Crystal & Space group & Case & Functional & Remark & Result \\
\hline
Cs2RbIrO6 & Fm-3m & - & MACE-MPA-0 (machine-learned potential) & - & lowest optical phonon at the zone centre (negative if imaginary) -44.91 cm⁻¹ \\
RuSeF & P3m1 & - & r²SCAN+rVV10 & - & lowest optical phonon at the zone centre (negative if imaginary) 185.6 cm⁻¹ \\
FrK4Br5 & Immm & under uniaxial strain of +2.4% in the [010] direction & DFT-r2SCAN & - & lowest optical phonon at the zone centre (negative if imaginary) 25.74 cm⁻¹; mean electronic relative permittivity 2.444; long-wavelength refractive index (mean over directions) 1.563 \\
HfFeHg4 & F-43m & - & SevenNet-l3i5 (machine-learned potential) & - & lowest optical phonon at the zone centre (negative if imaginary) -107.2 cm⁻¹ \\
InAl3As4 & I-42m & - & DFT-PBEsol & - & lowest optical phonon at the zone centre (negative if imaginary) 73.51 cm⁻¹; mean lattice thermal conductivity at 300 K 21.23 W/(m K); lattice thermal conductivity across the c axis at 300 K 22.37 W/(m K); lattice thermal conductivity along the c axis at 300 K 18.96 W/(m K); mean lattice thermal conductivity at 300 K with a single isotope of each element 21.28 W/(m K) \\
double perovskite Ba2ScSbO6 & - & - & DFT-r2SCAN & - & lowest optical phonon at the zone centre (negative if imaginary) 120.5 cm⁻¹; mean electronic relative permittivity 4.199; long-wavelength refractive index (mean over directions) 2.049; birefringence (extraordinary less ordinary index) 0.000 \\
LiReO4 & I-4 & - & MACE-MPA-0 (machine-learned potential) & doubtful & lowest optical phonon at the zone centre (negative if imaginary) 45.35 cm⁻¹ \\
Ti3S2Se4 & P-3m1 & - & rVV10 & - & lowest optical phonon at the zone centre (negative if imaginary) 25.08 cm⁻¹ \\
Ni2AuSi & P4/mmm & - & SevenNet-0 (machine-learned potential) & - & lowest optical phonon at the zone centre (negative if imaginary) -134.7 cm⁻¹ \\
Li3AgCl4 & R3m & - & DFT-PBEsol & - & lowest optical phonon at the zone centre (negative if imaginary) 23.18 cm⁻¹; mean electronic relative permittivity 2.875; long-wavelength refractive index (mean over directions) 1.696; birefringence (extraordinary less ordinary index) -0.008 \\
Hf2OSe & P63/mmc & - & SevenNet-0 (machine-learned potential) & doubtful: it relaxed to a cell whose proportions differ from the given one's by over 8% & lowest optical phonon at the zone centre (negative if imaginary) 49.91 cm⁻¹ \\
Ga4AlP2As3 & R3m & ε_biax = -3% in the (0001) plane & DFT-HSE06 & - & lowest optical phonon at the zone centre (negative if imaginary) 47.65 cm⁻¹ \\